Computed values

Ca₄GeS₅ [#79] by PET-MAD-S 1.6 (machine-learned potential) -> lowest zone-center optical phonon frequency (negative if imaginary) 63.50 cm⁻¹
BaIn2Ga2 [I4/mmm] by DFT (PBEsol) -> lowest zone-center optical phonon frequency (negative if imaginary) 48.52 cm⁻¹
BaPdCdGa [#160] by DFT (PBEsol) -> lowest zone-center optical phonon frequency (negative if imaginary) 64.77 cm⁻¹
ordered Mg₀.₅Hg₀.₅S [#166] by DFT (PBEsol) -> lowest zone-center optical phonon frequency (negative if imaginary) 83.39 cm⁻¹
LaNiO₆I [#149] by HISS -> lowest zone-center optical phonon frequency (negative if imaginary) 127.5 cm⁻¹
beta-MnB, -1% biaxial strain in the (100) plane by PET-OMat-S (machine-learned potential) -> lowest zone-center optical phonon frequency (negative if imaginary) 223.9 cm⁻¹
NiB [#62] by SevenNet-0 (machine-learned potential) -> lowest zone-center optical phonon frequency (negative if imaginary) 93.06 cm⁻¹
KIF2 [P63/mmc], +3% biaxial strain in the (10-10) plane by PET-MAD-S 1.6 (machine-learned potential) -> lowest zone-center optical phonon frequency (negative if imaginary) -32.99 cm⁻¹
ordered In₀.₆Al₀.₄P₀.₈Sb₀.₂ [#160], on the lattice of In3Al2As4Sb by PET-MAD-S 1.6 (machine-learned potential) -> lowest zone-center optical phonon frequency (negative if imaginary) 35.97 cm⁻¹
NbV₂C [#63] by PET-MAD-S 1.6 (machine-learned potential) -> lowest zone-center optical phonon frequency (negative if imaginary) 165.6 cm⁻¹
Bi₄P₂Se₃ [#164] by DFT-LDA -> lowest zone-center optical phonon frequency (negative if imaginary) 26.45 cm⁻¹
PbAg2Se2 [I4/mmm] by DFT (PBEsol) -> lowest zone-center optical phonon frequency (negative if imaginary) -35.81 cm⁻¹, strong-absorption edge at α = 10 × 10⁴ cm⁻¹ 0.842 eV, R(589 nm) 42.75 %, index of refraction n for 589 nm light 3.736, imaginary refractive index (589 nm) 1.916, index of refraction n for 193 nm light 1.553
FeSi₂ [#136], on the lattice of FeGe2 by HSE06 hybrid DFT -> lowest zone-center optical phonon frequency (negative if imaginary) 159.3 cm⁻¹
Sc₂S [#164], +1.2% uniaxial strain along [1-100] by HSE06 hybrid DFT -> lowest zone-center optical phonon frequency (negative if imaginary) 178.9 cm⁻¹
HfPdGa₂ [#123] by SevenNet-0 (machine-learned potential) -> lowest zone-center optical phonon frequency (negative if imaginary) 66.94 cm⁻¹
Hg3STe2 [Imm2] by DFT (PBEsol) -> lowest zone-center optical phonon frequency (negative if imaginary) 20.93 cm⁻¹
Ga₅N₃O₃ [#25] by SevenNet-l3i5 (machine-learned potential) -> lowest zone-center optical phonon frequency (negative if imaginary) 65.55 cm⁻¹
KC₂O₂ [#12] by DFT (PBEsol) -> lowest zone-center optical phonon frequency (negative if imaginary) 65.80 cm⁻¹, ε∞ (isotropic average) 2.523, polarization-averaged long-wavelength refractive index 1.588
ordered In₀.₈Ga₀.₂As₀.₂Sb₀.₈ [#44], +2.4% biaxial strain in the (001) plane by PET-OMat-S (machine-learned potential) -> lowest zone-center optical phonon frequency (negative if imaginary) 35.15 cm⁻¹
NaBa₄CuC₂O₁₀ [#121], at 3 GPa by r2SCAN meta-GGA -> lowest zone-center optical phonon frequency (negative if imaginary) 39.50 cm⁻¹, ε∞ (isotropic average) 3.549, polarization-averaged long-wavelength refractive index 1.884, Δn (ne − no) -0.064
α-KrF2 [I4/mmm], at 8 GPa by SevenNet-0+D3(BJ) (machine-learned potential) -> lowest zone-center optical phonon frequency (negative if imaginary) 88.16 cm⁻¹
Sc2In2Se5S [Cm], on the lattice of Y2In2Se5S by r2SCAN+D3(BJ) -> lowest zone-center optical phonon frequency (negative if imaginary) 32.14 cm⁻¹
VCr₃B₂ [#42], +1.6% uniaxial strain along [001] by PET-OMat-S (machine-learned potential) -> lowest zone-center optical phonon frequency (negative if imaginary) -157.4 cm⁻¹
Cu₄Si [#87], +2.25% uniaxial strain along [001], other dimensions held by PET-MAD-S 1.6 (machine-learned potential) -> lowest zone-center optical phonon frequency (negative if imaginary) 120.1 cm⁻¹
Li₂MgSnSe₂Te₂ [#5] by PET-OMat-S (machine-learned potential) -> lowest zone-center optical phonon frequency (negative if imaginary) 52.70 cm⁻¹
BaAuSn [#194], +1.5% biaxial strain in the (11-20) plane, other dimensions held by HSEsol -> lowest zone-center optical phonon frequency (negative if imaginary) 34.15 cm⁻¹
Sc₃Cu₂Zn [#123], +0.5% uniaxial strain along [110] by HSE06 hybrid DFT -> lowest zone-center optical phonon frequency (negative if imaginary) 103.2 cm⁻¹
Ti₂Mo₃WC₃ [#156] by PET-OMAD-S (machine-learned potential) -> lowest zone-center optical phonon frequency (negative if imaginary) 35.81 cm⁻¹
HfAuCd2 [F-43m] by DFT-LDA -> lowest zone-center optical phonon frequency (negative if imaginary) 95.30 cm⁻¹
RhNiMg2 [P4/mmm] by MACE-MPA-0 (machine-learned potential) -> lowest zone-center optical phonon frequency (negative if imaginary) 78.22 cm⁻¹
WNi6Sn [P4/mmm] by DFT (PBEsol) -> lowest zone-center optical phonon frequency (negative if imaginary) 108.5 cm⁻¹
PbLa₂SnO₆ [#146] by HSE06 hybrid DFT -> lowest zone-center optical phonon frequency (negative if imaginary) 82.69 cm⁻¹